DFT results

1. 2D heterostructure WTeS/ZrSe2: r2SCAN+rVV10 with HSE06 band edges (remark: this method failed a lab check: barrier for holes) hole barrier from the lower sheet into the upper 0.0604 eV
2. Cs2BeHfS4 in Fddd: r2SCAN+rVV10 shifted to the HSE06 gap refractive index at long wavelengths 1.98, electronic permittivity 3.91, refractive index at 589 nm 2.04, birefringence at long wavelengths 0.137, birefringence at 589 nm 0.161, Abbe number 21
3. BaRhIrSn2 in I-4m2, no. 119, +2.4% biaxial strain in the (100) plane: HSE density of states within about 0.2 eV of the Fermi level 0.254 states/eV per atom, energy relative to the unstrained cell 9.939 meV/atom, mean in-plane stress, positive in tension 2.646 GPa
4. Ca3Al3SbSi2O14 in P321, no. 150, V_O^{×} defect, site 6g at 0.09 0.23 0.76, O-rich: r²SCAN unrelaxed formation energy 5.76 eV, change of net moment 0.0 μB
5. La2RuZn2 in C2/m, no. 12: r²SCAN field gradient Vzz (Ru) -13.1 ×10²¹ V/m², field gradient's asymmetry (Ru) 0.44, quadrupole coupling size (Ru) 146 MHz, highest NQR line (Ru) 42.2 MHz
6. Sc2Au4ZnSn in R-3m, no. 166: r²SCAN resistivity times mean free path along worst axis 14.5 ×10⁻¹⁶ Ω m²
7. TlCeF6 in Fm-3m: HSE sizes of the largest moments within atomic spheres (Tl) 0.23 μB, sizes of the largest moments within atomic spheres (Ce) 0.19 μB
8. MgNbPd6(001) in P4/mmm, no. 123, outermost layer 2 Pd, subsurface NbPd and, on the other side, outermost layer MgPd, subsurface 2 Pd: r²SCAN mean surface energy 1.52 J/m², mean tensile surface stress averaged over directions 1.0 N/m
9. MgSnAsP in Cc, no. 9: r2SCAN+rVV10 electron density of states mass 0.13 m_e, effective density of conduction states at 300 K 1.2e+18 per cm³, distance to the next conduction band 0.34 eV, hole mass 0.51 m_e, hole density of states mass 0.68 m_e, effective density of valence states at 300 K 1.4e+19 per cm³
10. AlB2-type ZrB2 in P6/mmm: SOGGA lowest optical phonon at the zone centre (negative if imaginary) 469.3 cm⁻¹
11. TiNiIr2 in P4/mmm: r²SCAN net moment 0.00 μB/atom
12. BeAl2SiN4 in I-42m, no. 121, V_Be defect: r2SCAN with HSE06 band edges zero phonon line (electron capture at charge -1) 2.13 eV, relaxation energy (electron capture at charge -1) 0.72 eV, mean phonon energy (electron capture at charge -1) 89 meV, lower bound on the Huang Rhys factor (electron capture at charge -1) 8.1, classical barrier to nonradiative capture (electron capture at charge -1) 0.68 eV, emission peak if radiative (electron capture at charge -1) 1.40 eV
13. C2H2Cu3I2N3 in P2/c, no. 13: r2SCAN+rVV10 shifted to the HSE06 gap onset of direct absorption at 1 per μm 3.69 eV, theoretical onset above band gap 0.06 eV, onset of direct absorption at 10 per μm 4.43 eV, direct absorption at 589 nm 0.00 per μm, efficiency of an ideal solar cell 0.5 μm thick by direct absorption 0.6 %
14. AuSb2 in Pa-3, no. 205: r²SCAN permittivity at 633 nm (ε1) -3.6, permittivity at 633 nm (ε2) 33
15. Na2FeSnO4 in P2/m, no. 10: r2SCAN+U nearest neighbours (Sn–O) 2.06 Å, nearest neighbours (Fe–O) 2.14 Å, nearest neighbours (Na–O) 2.33 Å
16. YAgMgTe3 in P21/m, holes: r2SCAN + SOC (remark: The undoped crystal's own electrons and holes change the coefficient by 10 μV/K or more up to 10¹⁸ per cm³ at 600 K and up to 10¹⁹ at 900 K, and the second set's often at heavier doping and lower temperature too. Those values, of which some even have their sign reversed, hang on the gap, and on giving electrons and holes the same relaxation time. r2SCAN usually makes a gap too narrow. HSE06 gives these bands a gap of 0.89 eV) Seebeck coefficient at 600 K (doping 1e+18 per cm³) 509 μV/K, Seebeck coefficient at 600 K (doping 1e+19 per cm³) 346 μV/K, Seebeck coefficient at 600 K (doping 1e+20 per cm³) 181 μV/K, Seebeck coefficient at 600 K (doping 1e+21 per cm³) 75 μV/K
17. CaPtF5 in C2/c, no. 15: r²SCAN volume 15.9 Å³/atom
18. SrYInCl6 in P-31c: r2SCAN+rVV10 field gradient Vzz (In) 1.01 ×10²¹ V/m², field gradient's asymmetry (In) 0.00, quadrupole coupling size (In) 18.8 MHz, highest NQR line (In) 3.13 MHz, field gradient Vzz (Cl) -3.57 ×10²¹ V/m², field gradient's asymmetry (Cl) 0.86
19. Y4Rh4Ga in C2/m: r²SCAN bulk modulus 107 GPa
20. MoSn2Se6 in C2/m, no. 12: HISS largest spin moment on one atom 1.849 μB
21. ZnTiN2(11-22) in P3m1, no. 156: r²SCAN surface energy 1.67 J/m2
22. AgAuS2 in C2/m: HSE theoretical least direct gap 1.29 eV, theoretical band gap with spin-orbit coupling 0.25 eV, theoretical least direct gap with spin-orbit coupling 1.40 eV
23. C10H9CuN2O8 in P-1: r2SCAN+rVV10 energy of formation -0.59 eV/atom
24. AlIrBr6 in C2, no. 5, at 300 K: r2SCAN+rVV10 cubic forces at classical thermal displacements percent of harmonic 16, four phonon percent of heat carrying phonons scattering 7, tunnelling percent of conductivity 1
25. Sr2IrPdAl4 in Amm2, no. 38: r²SCAN width of hyperbolic range 0.00 eV, mean interband ε2 from 800 to 2500 nm 31
26. Pr3AsS5Cl2 in Cc, no. 9, at 600 K: r²SCAN cubic forces at classical thermal displacements percent of harmonic 25, four phonon percent of heat carrying phonons scattering 23, tunnelling percent of conductivity 41
27. BiCuO2 in C2/m, no. 12: r²SCAN energy above hull 100 meV/atom, cohesive energy 3.88 eV/atom, density 7.35 g/cm³, formation energy with spin-orbit coupling -0.806 eV/atom
28. LiScP2O7 in P21: r²SCAN mean electron mass 5.60 m_e
29. Zr5PtSb3 in P63/mcm: r²SCAN interband ε2 (0.5 eV) 56, interband ε2 (0.75 eV) 41, interband ε2 (1 eV) 44, interband ε2 (1.25 eV) 34, interband ε2 (1.5 eV) 23, interband ε2 (2 eV) 19
30. Cu2GaAlSe2S2(11-1) in C2, no. 5, outermost layer S, subsurface Ga, from the bulk band edges: HSE surface ionization energy 6.04 eV
31. ReRuB4 in P-6m2: r²SCAN energy of formation -0.40 eV/atom
32. VRh in P4/mmm, no. 123: PBEsol+DMFT theoretical band gap 0.00 eV